{"compound": "VWMo₂", "space_group": "Fm3̄m", "method": "r²SCAN", "E_above_hull [meV per atom]": 0.0, "crystal binding energy relative to isolated atoms [eV atom⁻¹]": 6.09, "density of states at the Fermi level [per eV per atom]": 0.47, "γ_bare [mJ/(mol K²)]": 4.48, "density ρ [g cm⁻³]": 11.74, "spin-orbit-corrected formation energy per atom [eV atom⁻¹]": -0.104}
{"compound": "MnCo₅Ga₄", "space_group": "P4/mmm", "method": "r²SCAN", "E_above_hull [meV per atom]": 12, "crystal binding energy relative to isolated atoms [eV atom⁻¹]": 4.02, "density of states at the Fermi level [per eV per atom]": 0.35, "γ_bare [mJ/(mol K²)]": 8.2, "density ρ [g cm⁻³]": 8.92}
{"compound": "Y₂MgIr₂", "space_group": "Immm", "method": "r²SCAN", "E_above_hull [meV per atom]": 0.0, "crystal binding energy relative to isolated atoms [eV atom⁻¹]": 5.64, "density of states at the Fermi level [per eV per atom]": 0.46, "γ_bare [mJ/(mol K²)]": 5.40, "density ρ [g cm⁻³]": 9.33, "spin-orbit-corrected formation energy per atom [eV atom⁻¹]": -0.789}
{"compound": "Pd₅InAl₄", "space_group": "P4/mmm", "method": "r²SCAN", "E_above_hull [meV per atom]": 25, "crystal binding energy relative to isolated atoms [eV atom⁻¹]": 4.56, "density of states at the Fermi level [per eV per atom]": 0.29, "γ_bare [mJ/(mol K²)]": 6.9, "density ρ [g cm⁻³]": 8.44}
{"compound": "CaYPd₂", "space_group": "Fm3̄m", "method": "r²SCAN", "E_above_hull [meV per atom]": 24, "crystal binding energy relative to isolated atoms [eV atom⁻¹]": 4.38, "density of states at the Fermi level [per eV per atom]": 0.49, "γ_bare [mJ/(mol K²)]": 4.64, "density ρ [g cm⁻³]": 6.67}
{"compound": "ZrTi4Zn", "space_group": "P4/mmm", "method": "r²SCAN", "E_above_hull [meV per atom]": 68, "crystal binding energy relative to isolated atoms [eV atom⁻¹]": 4.36, "density of states at the Fermi level [per eV per atom]": 1.09, "γ_bare [mJ/(mol K²)]": 15.48, "density ρ [g cm⁻³]": 5.44}
{"compound": "Ti5VRu4", "space_group": "P4/mmm", "method": "r²SCAN", "E_above_hull [meV per atom]": 0.0, "crystal binding energy relative to isolated atoms [eV atom⁻¹]": 6.02, "density of states at the Fermi level [per eV per atom]": 0.48, "γ_bare [mJ/(mol K²)]": 11.4, "density ρ [g cm⁻³]": 7.84}
{"compound": "Zr3AuZn3", "space_group": "Imm2", "method": "r²SCAN", "E_above_hull [meV per atom]": 69, "crystal binding energy relative to isolated atoms [eV atom⁻¹]": 3.91, "density of states at the Fermi level [per eV per atom]": 0.63, "γ_bare [mJ/(mol K²)]": 10.43, "density ρ [g cm⁻³]": 8.53, "spin-orbit-corrected formation energy per atom [eV atom⁻¹]": -0.369}
{"compound": "VW3Se8", "space_group": "P-6m2", "method": "r²SCAN+rVV10", "E_above_hull [meV per atom]": 6, "crystal binding energy relative to isolated atoms [eV atom⁻¹]": 4.98, "density of states at the Fermi level [per eV per atom]": 0.05, "γ_bare [mJ/(mol K²)]": 1.4, "density ρ [g cm⁻³]": 8.22, "spin-orbit-corrected formation energy per atom [eV atom⁻¹]": -0.650}
{"compound": "La₂Pd₂GeAs", "space_group": "P6̄m2", "method": "r²SCAN", "E_above_hull [meV per atom]": 23, "crystal binding energy relative to isolated atoms [eV atom⁻¹]": 5.00, "density of states at the Fermi level [per eV per atom]": 0.52, "γ_bare [mJ/(mol K²)]": 7.32, "density ρ [g cm⁻³]": 7.74}
{"compound": "CsCuAmSe₃", "space_group": "Cmcm", "method": "r²SCAN+rVV10", "E_above_hull [meV per atom]": 0.0, "crystal binding energy relative to isolated atoms [eV atom⁻¹]": 3.89, "density of states at the Fermi level [per eV per atom]": 0.38, "γ_bare [mJ/(mol K²)]": 5.46, "density ρ [g cm⁻³]": 6.46, "spin-orbit-corrected formation energy per atom [eV atom⁻¹]": -1.315}
{"compound": "La₂MgRh₃Sn₄", "space_group": "P4̄m2", "method": "r²SCAN", "E_above_hull [meV per atom]": 63, "crystal binding energy relative to isolated atoms [eV atom⁻¹]": 4.63, "density of states at the Fermi level [per eV per atom]": 0.63, "γ_bare [mJ/(mol K²)]": 14.8, "density ρ [g cm⁻³]": 7.92, "spin-orbit-corrected formation energy per atom [eV atom⁻¹]": -0.737}
{"compound": "EuIr₄B₄", "space_group": "P4₂/n", "method": "r²SCAN", "E_above_hull [meV per atom]": 0.0, "crystal binding energy relative to isolated atoms [eV atom⁻¹]": 6.74, "density of states at the Fermi level [per eV per atom]": 0.63, "γ_bare [mJ/(mol K²)]": 13.41, "density ρ [g cm⁻³]": 13.8, "spin-orbit-corrected formation energy per atom [eV atom⁻¹]": -0.565}
{"compound": "TlPu3Br8", "space_group": "R-3m", "method": "r²SCAN+rVV10", "E_above_hull [meV per atom]": 101, "crystal binding energy relative to isolated atoms [eV atom⁻¹]": 3.79, "density of states at the Fermi level [per eV per atom]": 0.60, "γ_bare [mJ/(mol K²)]": 16.9, "density ρ [g cm⁻³]": 5.34, "spin-orbit-corrected formation energy per atom [eV atom⁻¹]": -1.604}
{"compound": "TiPt₆Sb", "space_group": "P4/mmm", "method": "r²SCAN", "E_above_hull [meV per atom]": 80, "crystal binding energy relative to isolated atoms [eV atom⁻¹]": 5.69, "density of states at the Fermi level [per eV per atom]": 0.65, "γ_bare [mJ/(mol K²)]": 12.16, "density ρ [g cm⁻³]": 17.51, "spin-orbit-corrected formation energy per atom [eV atom⁻¹]": -0.498}
{"compound": "LaCu₃Ti₄O₁₂", "space_group": "Im3̄", "method": "r²SCAN+U", "E_above_hull [meV per atom]": 28, "density of states at the Fermi level [per eV per atom]": 0.30, "γ_bare [mJ/(mol K²)]": 14.2, "density ρ [g cm⁻³]": 5.67}
{"compound": "ZrFe₄Ga₈", "space_group": "I4/mmm", "method": "r²SCAN", "E_above_hull [meV per atom]": 51, "crystal binding energy relative to isolated atoms [eV atom⁻¹]": 3.82, "density of states at the Fermi level [per eV per atom]": 0.43, "γ_bare [mJ/(mol K²)]": 13.1, "density ρ [g cm⁻³]": 7.78}
{"compound": "Pt₂AuBi₄", "space_group": "Fd3̄m", "method": "r²SCAN+rVV10", "E_above_hull [meV per atom]": 102, "crystal binding energy relative to isolated atoms [eV atom⁻¹]": 3.88, "density of states at the Fermi level [per eV per atom]": 0.39, "γ_bare [mJ/(mol K²)]": 6.37, "density ρ [g cm⁻³]": 12.17, "spin-orbit-corrected formation energy per atom [eV atom⁻¹]": -0.057}
{"compound": "La6MgTe8", "space_group": "Fm-3m", "method": "r²SCAN+rVV10", "E_above_hull [meV per atom]": 30, "crystal binding energy relative to isolated atoms [eV atom⁻¹]": 4.87, "density of states at the Fermi level [per eV per atom]": 0.34, "γ_bare [mJ/(mol K²)]": 12.2, "density ρ [g cm⁻³]": 5.89, "spin-orbit-corrected formation energy per atom [eV atom⁻¹]": -1.711}
{"compound": "Ba₂PdPt₃Al₄", "space_group": "P4̄m2", "method": "r²SCAN", "E_above_hull [meV per atom]": 60, "crystal binding energy relative to isolated atoms [eV atom⁻¹]": 4.87, "density of states at the Fermi level [per eV per atom]": 0.53, "γ_bare [mJ/(mol K²)]": 12.5, "density ρ [g cm⁻³]": 8.47, "spin-orbit-corrected formation energy per atom [eV atom⁻¹]": -0.897}
{"compound": "V₆ReOs", "space_group": "P4/mmm", "method": "r²SCAN", "E_above_hull [meV per atom]": 5, "crystal binding energy relative to isolated atoms [eV atom⁻¹]": 5.83, "density of states at the Fermi level [per eV per atom]": 0.65, "γ_bare [mJ/(mol K²)]": 12.24, "density ρ [g cm⁻³]": 10.61, "spin-orbit-corrected formation energy per atom [eV atom⁻¹]": -0.364}
{"compound": "Hf₄AlGeC₂", "space_group": "P6̄m2", "method": "r²SCAN", "E_above_hull [meV per atom]": 55, "crystal binding energy relative to isolated atoms [eV atom⁻¹]": 6.85, "density of states at the Fermi level [per eV per atom]": 0.35, "γ_bare [mJ/(mol K²)]": 6.56, "density ρ [g cm⁻³]": 10.75, "spin-orbit-corrected formation energy per atom [eV atom⁻¹]": -0.831}
{"compound": "C15 ThMg₂", "method": "r²SCAN", "E_above_hull [meV per atom]": 4, "crystal binding energy relative to isolated atoms [eV atom⁻¹]": 3.12, "density of states at the Fermi level [per eV per atom]": 0.84, "γ_bare [mJ/(mol K²)]": 5.94, "density ρ [g cm⁻³]": 5.95, "spin-orbit-corrected formation energy per atom [eV atom⁻¹]": -0.008, "experimental value": "ThMg2 (phase not stated): formation enthalpy = -7.5 kcal/mol (298 K)"}
{"compound": "VNi₁₂Sb₃", "space_group": "P4/mmm", "method": "r²SCAN", "E_above_hull [meV per atom]": 42, "crystal binding energy relative to isolated atoms [eV atom⁻¹]": 4.37, "density of states at the Fermi level [per eV per atom]": 0.76, "γ_bare [mJ/(mol K²)]": 28.8, "density ρ [g cm⁻³]": 9.56, "spin-orbit-corrected formation energy per atom [eV atom⁻¹]": -0.107}